Simulation summary

Task: estimate the HSE06 + SOC result for electrons in Zn2Ge3O8 (space group C2/m).
Answer: S at carrier concentration 1e+18 cm⁻³ and T = 300 K -340 μV/K, S at carrier concentration 1e+19 cm⁻³ and T = 300 K -157 μV/K and S at carrier concentration 1e+20 cm⁻³ and T = 300 K -43 μV/K

Q: What does r²SCAN+rVV10 give for monoclinic InCl$_4$ (space group No. 12)?
A: The E$_{hull}$ is 36 meV atom⁻¹, the cohesive energy per atom is 2.75 eV atom⁻¹ and the D$_{calc}$ is 2.76 g/cc.

Q: What does r²SCAN+U give for CoTiO3 (space group R-3) (at 600 K)?
A: The lattice thermal conductivity is 4.9 W/m-K, the isotopically pure lattice thermal conductivity is 4.9 W/m-K, the κ$_{lat}$ (grain size 100 nm) is 3.8 W/m-K, the thermal diffusivity of the lattice is 1.3 mm²/s, the ρc_v is 3.71 MJ/(m³ K) and the anharmonic phonon line width in % of frequency (heat-capacity-weighted average) is 5.1.

Q: What does r²SCAN+rVV10 give for monoclinic K$_3$SiS$_3$ (space group No. 12)?
A: The CBM effective mass is 0.63 m0.

Q: What does r2SCAN meta-GGA give for cubic MnRhZn$_2$ (space group No. 225)?
A: The unscreened Drude plasma energy is 4.54 eV, the lowest plasmon energy ħω_pl is 14.06 eV, the plasmonic FOM (−Re ε/Im ε) at 633 nm is 0.05, the solar absorptivity of the opaque material is 41 %, the visible light transmittance of a 10 nm film is 21 % and the average imaginary part of the interband relative permittivity (800–2500 nm) is 28.

Task: estimate the r²SCAN + SOC result for orthorhombic CuInZrSe$_3$ (space group No. 63) (remark: The undoped crystal's own electrons and holes change the coefficient by 10 μV/K or more up to 10¹⁹ per cm³ at 600 K and up to 10²⁰ at 900 K, and the second set's often at heavier doping and lower temperature too. Those values hang on the gap, and on giving electrons and holes the same relaxation time. r2SCAN usually makes a gap too narrow. HSE06 gives these bands a gap of 0.78 eV).
Answer: S$_{undoped}$(300 K) with DOS scattering 345 μV/K, S$_{undoped}$(600 K) with DOS scattering 139 μV/K and S$_{undoped}$(900 K) with DOS scattering 59 μV/K

Task: estimate the r²SCAN+U result for monoclinic CsTl$_2$CeBr$_6$ (space group No. 14).
Answer: E$_{hull}$ 31 meV atom⁻¹ and D$_{calc}$ 4.69 g/cc

Q: What does r2SCAN meta-GGA give for monoclinic K$_3$GaF$_6$ (space group No. 14)?
A: The splitting of the top two valence bands is 0.00 eV.

Task: estimate the r²SCAN+rVV10 result for monoclinic ZrW$_2$O$_7$ (space group No. 4).
Answer: magnetic moment 0.0 μ_B/atom

Task: estimate the HSE06 hybrid DFT result for the (110) surface of zinc-blende BeS (space group F-43m) (ending in BeS over BeS, from the bulk band edges).
Answer: CBM depth below vacuum 3.0 eV

Task: estimate the HSE06+D3 result for Bi3AsTe3 (space group P21/m).
Answer: magnetic moment 0.0 μ_B/atom

Q: What does r2SCAN meta-GGA give for monoclinic CrFeGe$_2$ (space group No. 4)?
A: The occupation n_3d per Cr atom is 5.3, the normalized first moment of the occupied Cr 3d projected density of states about E$_F$ is -1.98 eV, the occupation n_3d per Fe atom is 6.8, the normalized first moment of the occupied Fe 3d projected density of states about E$_F$ is -2.53 eV, the occupation n_4s per Ge atom is 1.4 and the normalized first moment of the occupied Ge 4s projected density of states about E$_F$ is -9.18 eV.

Task: estimate the r²SCAN with HSE06 band edges result for Lu on Na's site in NaLuS2 (space group R-3m) (in the growth that favours it most) (remark: further charges may be stable).
Answer: energy of formation for net charge +2 with the electron chemical potential at the VBM -5.30 eV, energy of formation for net charge +1 with the electron chemical potential at the VBM -2.22 eV and energy of formation for net charge 0 with the electron chemical potential at the VBM 1.01 eV

Q: What does PET-MAD-S 1.6+D3(BJ) (machine-learned potential) give for monoclinic In$_4$AlGaP$_2$As$_4$ (space group No. 8) (biaxially strained by +0.75% in the (001) plane)?
A: The frequency of the lowest Γ-point optical mode (negative values denote imaginary frequencies) is 44.87 cm⁻¹.

Task: estimate the r2SCAN meta-GGA result for the ST12 Ge(001) surface (top layer Ge, then Ge, from the bulk band edges).
Answer: surface IP 5.2 eV
In experiments on Ge (Fd-3m), the surface ionisation energy is 4.8 eV (300 K, photoelectric threshold).

Q: What does r²SCAN + SOC give for monoclinic BiInS (space group No. 12) (remark: The undoped crystal's own electrons and holes change the coefficient by 10 μV/K or more up to 10¹⁹ per cm³ at 600 K and up to 10¹⁹ at 900 K, and the second set's often at heavier doping and lower temperature too. Those values hang on the gap, and on giving electrons and holes the same relaxation time. r2SCAN usually makes a gap too narrow. HSE06 gives these bands a gap of 0.41 eV)?
A: The relaxation-time-normalized electrical conductivity of the undoped crystal along its most conductive axis at 300 K is 0.010 ×10¹⁸ per Ω m s, the relaxation-time-normalized electrical conductivity of the undoped crystal along its most conductive axis at 600 K is 0.55 ×10¹⁸ per Ω m s, the relaxation-time-normalized electrical conductivity of the undoped crystal along its most conductive axis at 900 K is 2.6 ×10¹⁸ per Ω m s, the σ/τ (no doping, second principal direction, T = 300 K) is 0.0059 ×10¹⁸ per Ω m s, the σ/τ (no doping, second principal direction, T = 600 K) is 0.30 ×10¹⁸ per Ω m s and the σ/τ (no doping, second principal direction, T = 900 K) is 1.3 ×10¹⁸ per Ω m s.